First-principles data

- ordered AlP0.8Sb0.2 (Cm): PET-OMat-S (machine-learned potential) conventional cell volume 448.7 Å³, number of atoms in the cell 20, volume per atom 22.43 Å³
- GaLa3OS5 (Pnma): HSEsol conventional cell volume 847.2 Å³, number of formula units Z 4
- ScZn5 (P6/mmm): DFT (PBE) conventional cell volume 97.53 Å³, number of formula units Z 1
- CrTi2Zn (P4/mmm): hybrid DFT (HSE06) conventional cell volume 58.99 Å³, number of formula units Z 1
- La2Ni2GeSi (P-6m2): PET-OMat-S (machine-learned potential) conventional cell volume 125.6 Å³, number of formula units Z 1
- O12Tm6U (R-3): DFT (r2SCAN) conventional cell volume (hexagonal axes) 761.5 Å³, number of formula units Z 3, volume per atom 13.36 Å³
- distrontium iridium tetroxide (Cmce): DFT (r2SCAN) conventional cell volume 388.6 Å³, number of formula units Z 4
- KO6ScTi2 (Pmm2): DFT-LDA conventional cell volume 118.6 Å³, number of formula units Z 1
- CsCuBr3 (C2221): DFT (r2SCAN) conventional cell volume (Z = 8) 1255 Å³
- F6MoNi (R-3): SOGGA conventional cell volume (hexagonal axes, 24 atoms) 300.4 Å³
- HgCd3Se3Te (P3m1): DFT (r2SCAN) conventional cell volume (8 atoms) 244.0 Å³, volume per atom 30.51 Å³
- Li2HgCd (Fm-3m): DFT (r2SCAN) conventional cell volume (16 atoms) 282.9 Å³